## Ba2Mg (I4/mmm)
DFT (r2SCAN) results
total magnetic moment per atom: 0.00 Bohr magnetons per atom

## Cs2Sn2S5 (C2, #5)
r2SCAN+rVV10 results
total magnetic moment per atom: 0.00 Bohr magnetons per atom

## Li3Ca4C6N3(CN2) (Cm, #8)
DFT (r2SCAN) results
total magnetic moment per atom: 0.00 Bohr magnetons per atom

## Ra2AcNbO6 (C2/m, #12)
r2SCANh results
total magnetic moment per atom: 0.00 Bohr magnetons per atom